- hexagonal AsAuK5P (P6_3mc): PET-OMAD-S (machine-learned potential) volume of the conventional unit cell (Z = 2) 521.6 Å³